First-principles data

Formula & Symmetry & Case & Functional & Remark & Result \\
\hline
CoY$_2$F$_8$ & C2/m & - & HSE06 & - & calculated E$_g$ 5.0 eV \\
Si0.967Sn0.033 & Fd-3m & random alloy & r²SCAN & - & average NN distance d(Si–Si) 2.36 Å; average nearest-neighbor distance d(Si–Sn) 2.54 Å \\
Tl$_2$SCl$_4$Br$_2$ & I4/mmm & - & GLLB-SC & - & calculated E$_g$ 3.0 eV \\
VHfCa$_2$O$_6$ & P2$_1$/c & - & r2SCAN+U & - & linear pressure coefficient of E$_g$ -8.8 meV/GPa; calculated band gap volume deformation potential 1.59 eV; calculated a$_V$ (lowest direct gap) 0.60 eV; slope of ln(magnetic moment) vs. ln(volume) 0.37; bulk modulus 181 GPa \\
AgCs$_2$Sb & Cmcm & - & r²SCAN & - & bulk modulus K 15 GPa \\
Pt$_2$VS$_2$Se$_4$ & P$\bar{3}$m1 & spins alternating (0001) planes & LDA & - & magnetic moment 0.0 μB per atom \\
Zn2HfGeO6 & C2/m & - & r²SCAN & - & density 6.44 g cm⁻³; E$_{hull}$ (compound itself excluded from the hull) 30 meV per atom; cohesive energy 5.36 eV per atom \\
GeAs$_4$Se$_8$ & F$\bar{4}$3m & - & r2SCAN+rVV10 & without LO-TO splitting & highest-frequency Γ mode without LO–TO splitting 262 cm^-1 \\
BiLu$_3$O$_3$ & C2/m & conduction-band electrons & r2SCAN with spin–orbit coupling & The undoped crystal's own electrons and holes change the coefficient by 10 μV/K or more up to 10¹⁹ per cm³ at 300 K, up to 10²⁰ at 600 K and up to 10²¹ at 900 K, and the second set's often at heavier doping and lower temperature too. Those values, of which some even have their sign reversed, hang on the gap, and on giving electrons and holes the same relaxation time. r2SCAN usually makes a gap too narrow. HSE06 gives these bands a gap of 0.48 eV & S (600 K, doping 1e+18 cm⁻³) 270 μV/K; S (600 K, doping 1e+19 cm⁻³) 257 μV/K; S (600 K, doping 1e+20 cm⁻³) -74 μV/K; S (600 K, doping 1e+21 cm⁻³) -143 μV/K \\
GaNiCr$_4$S$_8$ & I$\bar{4}$m2 & neutral Ga-on-Cr antisite ($\mathrm{Ga_{Cr}}$), 28-atom cell & HSE06 & doubtful & net spin magnetic moment per cell 19 μB; maximum spin magnetic moment on a single atom 3.085 μB \\
C$_2$H$_8$Cl$_2$CuN$_4$ & C2/c & (001) surface, NCl-terminated, with Cu beneath & r2SCAN+rVV10 & - & Cl surface-atom displacement along the outward normal, referenced to the slab center 0.00 Å; N surface-atom displacement along the outward normal, referenced to the slab center -0.19 Å \\
Ti$_2$ScN$_2$ & C2/m & (101) surface & r²SCAN & - & work function φ 2.8 eV \\
Zn$_2$PtBa$_2$ & C2/m & (001) surface, Ba-terminated, with Zn beneath & r²SCAN & - & surface energy per unit area 0.4 J m⁻² \\
UPO$_5$H & Cmce & - & r2SCAN+U & - & magnetic moment 0.0 μB per atom \\
CsBi2CuCl8 & P-1 & - & r2SCAN+rVV10 & - & minimum copper–chlorine bond distance d$_{min}$ 2.08 Å; minimum bismuth–chlorine bond distance d$_{min}$ 2.58 Å; minimum cesium–chlorine bond distance d$_{min}$ 3.37 Å \\
Mn$_4$V$_5$Ti & P4/mmm & - & r²SCAN & - & saturation magnetic polarisation J$_s$ 0.096 T; spin polarization at the Fermi level -5 % \\